First-principles data

r2SCAN with HSE06 band edges gives a H interstitial in monoclinic lanthanum monosilicate (optimal growth conditions for forming the defect) (remark: further charges may be stable) a defect formation enthalpy with the Fermi energy at midgap of 1.17 eV.
r2SCAN with HSE06 band edges predicts that O replacing S in tetragonal dialuminum trisulfide (Wyckoff position 16h (0, 0.01, 0.08), at the chemical potential limit most favourable to the defect) has a defect formation enthalpy with the Fermi energy at midgap of 0.87 eV.
r2SCAN with HSE06 band edges predicts that N replacing O in alpha-pentalithium aluminate (8c site (0.01, 0.51, 0.75), most favorable growth conditions for this defect) has a defect formation enthalpy with the Fermi energy at midgap of 2.02 eV.
r2SCAN with HSE06 band edges predicts that O replacing S in hexagonal digallium trisulfide (P61) (6a position (0.01, 0.67, 0.71), optimal growth conditions for forming this defect) has a defect formation enthalpy with the Fermi energy at midgap of 0.52 eV.
r2SCAN+rVV10 with HSE06 band edges predicts that Al replacing Sn in SnAg2Se3 (Imm2) (optimal growth conditions for forming the defect) has a defect formation enthalpy with the Fermi energy at midgap of 0.43 eV.
r2SCAN with HSE06 band edges predicts that F on O's site in Pr5Si2O8(SeO3)3F (P-1) (site 2i at 0.35 0.69 0.32, in the growth that favours it most) (remark: further charges may be stable) has a defect formation enthalpy with the Fermi energy at midgap of 1.31 eV.
r2SCAN with HSE06 band edges gives a vacant O site in low carnegieite (AlNaSiO4) (4a position (0.24, 0.35, 0.4), optimal growth conditions for forming this defect) (remark: further charges may be stable) a defect formation enthalpy with the Fermi energy at midgap of 1.41 eV.
r2SCAN with HSE06 band edges gives Zr replacing Lu in Lu2Ge2O7 (lutetium digermanate) (P-1) (2i, frac. coords. 0.24 0.84 0.84, growth conditions minimizing the defect's E_form) (remark: further charges may be stable) a defect formation enthalpy with the Fermi energy at midgap of -0.06 eV.
r2SCAN+rVV10 with HSE06 band edges predicts that Zr replacing Y in ZnY2Se4 (Fd-3m) (optimal growth conditions for forming the defect) (remark: Its formation energy is below zero at every Fermi level, so either the crystal takes up this defect in bulk, or a competing phase that would limit it isn't listed) has a defect formation enthalpy with the Fermi energy at midgap of -0.77 eV.
r2SCAN with HSE06 band edges predicts that B vacancy in α-B (R-3m) (site 18h at 0.14 0.86 0.14, in the growth that favours it most) has a defect formation enthalpy with the Fermi energy at midgap of 2.82 eV.
r2SCAN with HSE06 band edges predicts that a H interstitial in Al2Mg3Si3O12 garnet (optimal growth conditions for forming the defect) has a defect formation enthalpy with the Fermi energy at midgap of 1.57 eV.
r2SCAN with HSE06 band edges predicts that C on P's site in GaAlP2 (P-4m2) (in the growth that favours it most) has a defect formation enthalpy with the Fermi energy at midgap of 1.27 eV.
r2SCAN with HSE06 band edges gives Si replacing Al in Al4Y2Sr6O15 (C2) (4c site (0.01, 0.5, 0.23), most favorable growth conditions for this defect) (remark: further charges may be stable) a defect formation enthalpy with the Fermi energy at midgap of -0.88 eV.
r2SCAN with HSE06 band edges predicts that Al replacing Mg in Bi6MgO16S2 (C2) (optimal growth conditions for forming the defect) has a defect formation enthalpy with the Fermi energy at midgap of 0.03 eV.
r2SCAN with HSE06 band edges predicts that Si replacing Ga in GaZn3AgS5 (P1) (1a position (0.51, 0.73, 0.2), optimal growth conditions for forming this defect) has a defect formation enthalpy with the Fermi energy at midgap of 0.47 eV.
r2SCAN with HSE06 band edges predicts that a vacant Mg site in HfMg2O4 (C2/m) (optimal growth conditions for forming the defect) has a defect formation enthalpy with the Fermi energy at midgap of 1.40 eV.
r2SCAN+rVV10 with HSE06 band edges gives Zr replacing Y in CuYCaTeSe2 (Cmcm) (optimal growth conditions for forming the defect) (remark: further charges may be stable) a defect formation enthalpy with the Fermi energy at midgap of 0.84 eV.
r2SCAN with HSE06 band edges predicts that O replacing P in CdGeAsP (Cc) (optimal growth conditions for forming the defect) has a defect formation enthalpy with the Fermi energy at midgap of 2.12 eV.
r2SCAN with HSE06 band edges gives O on N's site in MgCN2 (P63/mmc) (in the growth that favours it most) a defect formation enthalpy with the Fermi energy at midgap of 3.09 eV.
r2SCAN+rVV10 with HSE06 band edges predicts that F replacing Se in Ba2OSe (Pmn21) (optimal growth conditions for forming the defect) has a defect formation enthalpy with the Fermi energy at midgap of -0.86 eV.
r2SCAN+rVV10 with HSE06 band edges gives Sn on Cd's site in Cd2Sn2AsP3 (C2) (in the growth that favours it most) (remark: further charges may be stable) a defect formation enthalpy with the Fermi energy at midgap of 0.38 eV.
r2SCAN with HSE06 band edges predicts that F on O's site in KZn2(BO3)Cl2 (R32) (in the growth that favours it most) has a defect formation enthalpy with the Fermi energy at midgap of 0.72 eV.
r2SCAN+rVV10 with HSE06 band edges gives a vacant K site in ZnK4As2 (R-3m) (6c site (0, 0, 0.21), most favorable growth conditions for this defect) (remark: further charges may be stable) a defect formation enthalpy with the Fermi energy at midgap of 1.29 eV.
r2SCAN+rVV10 with HSE06 band edges predicts that Si vacancy in SnSiSe3 (P21/c) (in the growth that favours it most) (remark: further charges may be stable) has a defect formation enthalpy with the Fermi energy at midgap of 0.38 eV.